With r²SCAN, we obtain for Nb2Co2Sn (P4/mbm) a unit cell volume of 154.3 Å³ and a number of formula units Z of 2.